Simulation summary

## Ba2Mn2As2O (C2/m), at 600 K
r2SCAN meta-GGA results
median phonon mean free path for heat conduction: 16 nm
median group velocity of heat-carrying phonons: 2.2 km s⁻¹
median τ_ph (heat carriers): 6.1 ps

## PtTi4S8(001) surface (C2/m), 2 S termination above 2 Ti and, on the other side, 2 S termination above PtTi2
r2SCAN meta-GGA results
average surface energy: 0.56 J m⁻²
average tensile surface stress (τ_11 + τ_22)/2: 0.9 N/m

## Ag7Cu (R-3m), -2% biaxial strain in the (0001) plane
PET-OMat-S (machine-learned potential) results
V/N: 16.8 Å³/atom

## HfNbS2Te2 (P2/m), sheet, 2 layers
r2SCAN+D3(BJ) results
energy of cleavage: 0.44 J m⁻²

## L21 Ru2TaAl
r2SCAN meta-GGA results
D(E_F) with spin-orbit interaction: 0.01 per eV per atom
E_coh with spin-orbit coupling: 6.66 eV per atom

## ZrTiSnO6 (P42nm)
r2SCAN meta-GGA results
electron band mass: 1.40 m0

## Cu2NiSi (P4/mmm)
HSE06 hybrid DFT results
calculated electronic band gap: 0.00 eV

## Cu2SiTe3 (Cc), Si antisite on the Cu site, site 4a at 0.01 0.25 0.5
r2SCAN+rVV10 with HSE06 band edges results
number of unpaired electrons (q = +1): 0.00
number of unpaired electrons (q = 0): 1
number of unpaired electrons (q = -1): 0.00

## RuNb4S8 (P63/mmc)
r2SCAN meta-GGA results
mean net atomic charge of Ru from Bader analysis: 0.70 e
mean net atomic charge of Nb from Bader analysis: 1.58 e
mean net atomic charge of S from Bader analysis: -0.88 e

## SrPd2(100) (Fd-3m) on a BaO(100) (Fm-3m) substrate
r2SCAN+rVV10 with HSE06 band edges results
remark: this method failed a lab check: a barrier's change between two metals on one substrate
n-type SBH: 0.45 eV
p-type SBH: 2.77 eV

## ScCoIn5 (P4/mmm)
r2SCAN meta-GGA results
mean net atomic charge of Sc from Bader analysis: 1.39 e
mean net atomic charge of Co from Bader analysis: -0.49 e
mean net atomic charge of In from Bader analysis: -0.18 e

## NaTaO3/K0.5Na0.5NbO3 interface, coherently strained to (001)-oriented K0.5Na0.5NbO3
a dielectric-dependent hybrid + spin-orbit coupling results
valence band lineup (NaTaO3 measured from K0.5Na0.5NbO3): -0.269 eV
calculated bandgap of NaTaO3: 4.272 eV
calculated bandgap of K0.5Na0.5NbO3: 3.067 eV